PET-MAD-S 1.6 (machine-learned potential) run on Al2AuPd [C2/m] finished: volume of the unit cell = 257.0 Å³, number of atoms in the cell = 16
DFT (PBEsol) run on Zr2CH [R-3m] finished: unit cell volume (hexagonal axes) = 148.8 Å³, number of formula units Z = 3
EAM (force field) run on Fe7Pd [Im-3m] finished: cell volume = 192.5 Å³, number of formula units Z = 2
vdW-DF2 run on Ba2Sb [I4/mmm] finished: volume of the unit cell (12 atoms) = 555.7 Å³
r2SCAN+D3(BJ) run on Al4RuY5 [P4/mmm] finished: unit cell volume (Z = 1) = 222.1 Å³
r2SCAN+rVV10 run on Au3Bi2Sn2 [C2/m] finished: unit cell volume (Z = 2) = 356.7 Å³
PET-OMAD-S (machine-learned potential) run on Cd2Mg2STe3 [Cm] finished: volume of the unit cell = 494.5 Å³, number of atoms in the cell = 16, volume per atom = 30.91 Å³
DFT (r2SCAN) run on AgRuO4 [I-4] finished: cell volume V (12 atoms) = 195.2 Å³